At the PBE+D3(BJ) level, hexagonal ordered W0.5Mo0.5STe (P-6m2, #187) shows a volume of the unit cell of 122.3 Å³ and a number of atoms in the cell of 6.
At the PBEsol level, rhombohedral ordered Sn0.25Si0.75 (R3m, #160) shows a volume of the unit cell (hexagonal axes, 12 atoms) of 279.9 Å³.
According to PBEsol, orthorhombic AgS4YZr (Imma, #74) has a volume of the unit cell (Z = 4) of 635.1 Å³ and a volume per atom of 22.68 Å³.
According to rev-vdW-DF2, monoclinic ordered Zr0.5Ti0.5Te0.5SeS0.5 (P2/m, #10) has a volume of the unit cell (12 atoms) of 286.1 Å³ and a volume per atom of 23.84 Å³.
At the r2SCAN level, rhombohedral InPdSn (R3m, #160) shows a volume of the unit cell (hexagonal axes, 9 atoms) of 195.4 Å³.
According to r2SCAN, orthorhombic Cd3Mg12Ru4Sm5 (Cmmm, #65) has a volume of the unit cell of 1049 Å³, a number of formula units Z of 2 and a volume per atom of 21.85 Å³.
According to PBEsol, trigonal CoNi3Pd4 (P3m1, #156) has a volume of the unit cell (8 atoms) of 101.6 Å³ and a volume per atom of 12.70 Å³.
At the PBE level, Nb2AsP (Imm2) shows a volume of the unit cell of 134.6 Å³ and a number of formula units Z of 2.
According to CHGNet 0.3.0 (machine-learned potential), hexagonal Ge2Zr (P6222, #180) has a volume of the unit cell (9 atoms) of 169.3 Å³ and a volume per atom of 18.81 Å³.
At the r2SCAN level, orthorhombic BiCs3PtSr (Pmn21, #31) shows a volume of the unit cell (12 atoms) of 524.3 Å³ and a volume per atom of 43.69 Å³.
At the PBEsol level, Li2SrO2 (P-3m1) shows a volume of the unit cell of 59.36 Å³ and a number of formula units Z of 1.
At the vdW-DF2 level, trigonal AuBa6Ni (P-31c, #163) shows a volume of the unit cell of 810.7 Å³ and a number of formula units Z of 2.